Simulation summary

| formula | symmetry | theory | result |
|---|---|---|---|
| hexagonal diamond Si | P63/mmc | MACE-MPA-0 (machine-learned potential) | unit cell volume 82.25 Å³; number of atoms in the cell 4; volume per atom 20.56 Å³ |
| Ta3Cu2 | I4/mmm | hybrid DFT (HSE06) | cell volume (10 atoms) 157.3 Å³ |
| HgSiBi₂ | P3m1 | DFT (PBEsol) | unit cell volume 135.6 Å³; number of atoms in the cell 4 |
| Au2Al | C2/m | DFT (r2SCAN) | conventional cell volume 205.3 Å³; number of formula units Z 4 |
| InAu | Pnma | MACE-MPA-0 (machine-learned potential) | cell volume V (Z = 4) 177.2 Å³ |
| IrPt | R-3m | DFT (r2SCAN) | volume of the conventional unit cell (hexagonal axes) 177.0 Å³; number of atoms in the cell 12 |
| LaNbO4 | Cmc21 | DFT (r2SCAN) | conventional cell volume 328.3 Å³; number of atoms in the cell 24; volume per atom 13.68 Å³ |
| La3ScSb3Te2 | P63/mcm | r2SCAN+rVV10 | unit cell volume 524.5 Å³; number of atoms in the cell 18; volume per atom 29.14 Å³ |